Computed values

At the r²SCANh level, CdTe shows a net magnetic moment of 0.00 μB per atom.